First-principles data

We ran r2SCAN on Br4Ca (P-1, triclinic) and found that its net moment per formula unit is 0.00 μB.
We ran r2SCAN+U on Cr2Cu2Li2MgO8Zn (P2/m, monoclinic) (remark: the magnetic order is undecided) and found that its net moment per formula unit is 0.00 μB.
When B2 MnNi (Pm-3m, cubic) is calculated with PBEsol, the net moment per formula unit is 4.31 μB.
We ran r2SCAN on AgMgZr2 (P4mm, tetragonal) and found that its net moment per formula unit is 0.00 μB.
We ran mTASK on HfMnO9Pb3Ti (P3m1, trigonal) (remark: another spin order may be lower) and found that its net moment per formula unit is 3.0 μB.
When Nb2O8TaV (Cmm2, orthorhombic) is calculated with SCAN (remark: another spin order may be lower), the net moment per formula unit is 4.01 μB.
When CEuO3 (R3m, rhombohedral) is calculated with r2SCAN, the net moment per formula unit is 7.0 μB.
We ran HSE06 on GdLaMg2Pt4Sc4 (C2/m, monoclinic) (remark: another spin order may be lower) and found that its net moment per formula unit is 7.57 μB.
When V4O7 (P-1) is calculated with r2SCANh, the net moment per formula unit is 6.00 μB.
When HfS32Sn15 (R-3m, rhombohedral) is calculated with r2SCANh, the net moment per formula unit is 0.00 μB.
We ran PBEsol on ClNbO4 (P21, monoclinic) and found that its net moment per formula unit is 0.00 μB.
When Sc2SbAs (P4/nmm) is calculated with r2SCAN, the net moment per formula unit is 0.00 μB.
When HfPtS6V (P3m1, trigonal) is calculated with PBEsol (remark: another spin order may be lower), the net moment per formula unit is 1.07 μB.
When HgMnS2 (Cm, monoclinic) is calculated with mBJ, the net moment per formula unit is 0.00 μB.
We ran HSE06 on TiCr2MnO8 (Cm) (remark: another spin order may be lower) and found that its net moment per formula unit is 7.00 μB.
We ran r2SCAN+rVV10 on Cr2S5Sn2 (Pnma, orthorhombic) and found that its net moment per formula unit is 0.00 μB.